DFT results

According to GFN1-xTB (tight binding), silicon carbide in Cmmm has a unit cell volume of 122.6 Å³ and a number of formula units Z of 4. At the DFT-HSE06 level, Ca2MnO2(OH)3 in P-1 shows a unit cell volume (Z = 2) of 253.4 Å³. At the DFT-r2SCAN level, KBe4P3 in Cmcm shows a unit cell volume (32 atoms) of 469.1 Å³. According to DFT-PBE, LuTaO4 in P2/c has a unit cell volume (12 atoms) of 152.6 Å³. According to DFT-PBE, Ca4PSbI2 in C2/m has a unit cell volume of 524.1 Å³ and a number of atoms in the cell of 16. According to DFT-r2SCAN, Ba4CaTi5O15 in P4/mmm has a unit cell volume of 312.0 Å³ and a number of formula units Z of 1. At the r2SCAN+rVV10 level, NbReS3Se in P3m1 shows a unit cell volume (Z = 1) of 115.3 Å³. At the r2SCANh level, LiNb8O10 in I41/amd shows a unit cell volume (Z = 4) of 934.8 Å³. At the DFT-r2SCAN level, V2Re2NiBe7 in P-3m1 shows a unit cell volume (12 atoms) of 118.3 Å³. According to DFT-r2SCAN, Mn2GaAlSi2 in P4mm has a unit cell volume of 71.70 Å³ and a number of formula units Z of 1. At the DFT-r2SCAN level, BiCuSeTe in R-3m shows a unit cell volume (hexagonal axes, Z = 6) of 662.1 Å³ and a volume per atom of 27.59 Å³. At the r2SCAN+U level, ZnSc2CrO6 in P-1 shows a unit cell volume of 239.0 Å³, a number of formula units Z of 2 and a volume per atom of 11.95 Å³. According to DFT (LDA), Hf2Ru3Ni in R-3m has a unit cell volume (hexagonal axes, 18 atoms) of 267.2 Å³ and a volume per atom of 14.84 Å³. At the DFT-r2SCAN level, BaSr3Zn4O8 in Pm shows a unit cell volume (16 atoms) of 227.5 Å³. At the DFT (LDA) level, LaBiAl2O6 in I-42m shows a unit cell volume (20 atoms) of 210.6 Å³ and a volume per atom of 10.53 Å³. At the PET-OMat-S (machine-learned potential) level, V6WO12 in R-3 shows a unit cell volume (hexagonal axes) of 614.0 Å³ and a number of atoms in the cell of 57. According to DFT-PBE, LaCr4Al8 in I4/mmm has a unit cell volume (Z = 2) of 416.8 Å³. At the r2SCAN+rVV10 level, Ta2RuCo3Ni2 in Cmmm shows a unit cell volume of 197.4 Å³ and a number of formula units Z of 2. At the AM05 level, Sb4AlNAs4 in I-4 shows a unit cell volume of 475.3 Å³ and a number of formula units Z of 2. At the DFT-r2SCAN level, BaTi2HfO6 in P4/mmm shows a unit cell volume (10 atoms) of 118.5 Å³. At the TM level, Cs2AgCl7 in I4/mmm shows a unit cell volume of 592.1 Å³ and a number of atoms in the cell of 20. According to DFT-r2SCAN, Zr4Ag3 in I4/mmm has a unit cell volume (14 atoms) of 288.6 Å³. At the rev-vdW-DF2 level, TiNb2MoO10 in P2/m shows a unit cell volume (28 atoms) of 382.2 Å³ and a volume per atom of 13.65 Å³. At the DFT-PBEsol level, rutile zinc difluoride shows a unit cell volume (6 atoms) of 69.94 Å³ and a volume per atom of 11.66 Å³.